Calculated properties

| formula | space group | system | measured | method | remark | result |
|---|---|---|---|---|---|---|
| NaBa$_{4}$Lu$_{3}$H$_{6}$O$_{6}$ | No. 167 | - | - | DFT (r2SCAN) | - | calculated density 6.34 g/cm³; E$_{hull}$ (compound itself excluded from the hull) 35 meV per atom; crystal binding energy relative to isolated atoms 4.78 eV atom⁻¹ |
| barium calcium phosphide (BaCaP) | No. 129 | - | - | mBEEF | - | formation energy -0.87 eV atom⁻¹ |
| BaSr$_{2}$GaO$_{4}$F | No. 140 | gallium monovacancy | - | r²SCAN with HSE06 band edges | - | (0/-) CTL above the VBM 1.84 eV; (0/-) CTL below the CBM 3.89 eV; (2-/3-) CTL above the VBM 2.67 eV; (2-/3-) CTL below the CBM 3.07 eV |
| aluminum telluride (AlTe$_{3}$) | No. 72 | - | - | r²SCAN+D4 | - | layer exfoliation energy 14.7 meV Å⁻² |
| wurtzite MgTe | - | +1.5% biaxial strain in the (0001) plane | - | DFT (r2SCAN) | - | E(ε) − E(0) 3.115 meV per atom; mean biaxial stress (tension positive) 0.976 GPa |
| Mg5Se4S | Immm | Br on Se's site, site 4j at 0.5 0 0.3, in the growth that favours it most | - | r²SCAN with HSE06 band edges | - | formation energy at the VBM for charge state +1 -1.87 eV; formation energy at the VBM for charge state 0 0.81 eV |
| Pr$_{5}$Si$_{2}$O$_{8}$(SeO$_{3}$)$_{3}$F | No. 2 | fluorine interstitial, in the growth that favours it most | - | r²SCAN with HSE06 band edges | - | formation energy at the VBM for charge state 0 2.34 eV; formation energy at the VBM for charge state -1 3.45 eV |
| beta-AgVO$_{3}$ | No. 8 | - | - | r²SCAN+SOC | The holes are so heavy that they may hop rather than move in bands, which the calculation assumes | intrinsic S(900 K) along the σ$_{max}$ axis -540 μV/K |
| AlNSCl$_{3}$ | No. 14 | - | - | r²SCAN+rVV10 | - | average QTAIM charge of Al 2.48 e; average QTAIM charge of N -1.57 e; average QTAIM charge of S 1.46 e; average QTAIM charge of Cl -0.79 e |
| mercury gallium fluoride (HgGaF$_{6}$) | No. 2 | - | - | hybrid DFT (HSE06) | - | calculated minimum direct energy gap 1.86 eV; calculated E$_{g}$ (with SOC) 1.73 eV |
| Ag4SF2 | P21/m | - | - | DFT (r2SCAN) | - | minimum silver–fluorine bond distance d$_{min}$ 2.11 Å; minimum silver–sulfur bond distance d$_{min}$ 2.40 Å |
| lanthanum yttrium cobalt phosphide (LaY$_{3}$Co$_{8}$P$_{8}$) | No. 123 | - | - | DFT (r2SCAN) | - | occupied Co 3d band center relative to the Fermi level -2.31 eV; 3p-projected electron count per P site in the occupied bands 3.7; occupied P 3p band center relative to the Fermi level -5.02 eV |
| La3CoRu | P21/m | - | - | DFT (r2SCAN) | - | V$_{zz}$(Co) 6.30 ×10²¹ V/m²; electric field gradient asymmetry η at the cobalt nucleus 0.91; Co NQCC (absolute value) 64.0 MHz; highest Co NQR frequency 12.5 MHz; V$_{zz}$(Ru) 13.4 ×10²¹ V/m²; electric field gradient asymmetry η at the ruthenium nucleus 0.81 |
| Nb$_{2}$Au intermetallic | No. 139 | - | - | DFT (r2SCAN) | - | V$_{zz}$(Nb) -1.98 ×10²¹ V/m²; electric field gradient asymmetry η at the niobium nucleus 0.00; Nb NQCC (absolute value) 15.3 MHz; highest Nb NQR frequency 2.55 MHz |
| In$_{7}$RhGeO$_{8}$ | No. 216 | free carriers (electrons) | - | r²SCAN+SOC | - | S at carrier concentration 1e+18 cm⁻³ and T = 300 K -274 μV/K; S at carrier concentration 1e+19 cm⁻³ and T = 300 K -109 μV/K; S at carrier concentration 1e+20 cm⁻³ and T = 300 K -30 μV/K |
| CsAgHfSe3 | P21/m | - | - | r²SCAN+rVV10 | - | average QTAIM charge of Cs 0.80 e; average QTAIM charge of Ag 0.19 e; average QTAIM charge of Hf 2.10 e; average QTAIM charge of Se -1.03 e |
| Fe$_{2}$O$_{2}$(TeO$_{3}$) | No. 14 | at 300 K | - | r²SCAN+U | - | 50% quantile of the κ$_{L}$-weighted phonon frequency distribution for a 100 nm grain size 61 cm^-1; 90% quantile of the κ$_{L}$-weighted phonon frequency distribution for a 100 nm grain size 231 cm^-1 |
| Mg$_{5}$Sn$_{2}$ intermetallic | No. 72 | - | - | DFT (r2SCAN) | - | K$_{0}$ 46 GPa |
| CrF3 | R-3c | - | density 3.8 g/cm³ (rhombohedral), bulk modulus 29.2 GPa | r²SCAN+U | - | modulus of rigidity 46.8 GPa; tensile modulus 103 GPa; transverse contraction ratio 0.11; calculated density 3.90 g/cm³; hydrostatic bulk modulus 37.9 GPa; universal anisotropy index (5G_V/G$_{R}$ + K$_{V}$/K$_{R}$ − 6) 3.2 |
| ordered AlP$_{0.75}$As$_{0.25}$ | No. 38 | - | - | PET-OMat-S (machine-learned potential) | - | lowest optical phonon frequency at Γ (imaginary shown as negative) 82.93 cm^-1; average lattice thermal conductivity at room temperature 48.59 W/m-K; mean κ$_{lat}$ of the monoisotopic crystal at room temperature 48.59 W/m-K |
| MgRh$_{4}$Ga$_{3}$ intermetallic | No. 166 | - | - | DFT (r2SCAN) | - | average QTAIM charge of Mg 1.61 e; average QTAIM charge of Rh -0.84 e; average QTAIM charge of Ga 0.58 e |
| cesium manganese vanadium bromide (Cs$_{2}$MnVBr$_{6}$) | No. 225 | - | - | hybrid DFT (HSE06) | - | calculated energy gap 3.07 eV |
| praseodymium copper oxide (Pr$_{2}$CuO$_{4}$) | No. 64 | - | - | DFT (r2SCAN) | - | Néel temperature T$_{N}$ with the 4f magnetic moments neglected 245 K; molecular-field ordering temperature without the contribution of the 4f moments 455 K; Weiss constant θ without 4f-electron moments -210 K; total magnon bandwidth W$_{mag}$ 471 meV; maximum magnon velocity 160 km/s |
| LaFe$_{2}$In intermetallic | No. 51 | - | - | DFT (r2SCAN) | - | In NQCC (absolute value) 73.7 MHz; highest In NQR frequency 11.5 MHz |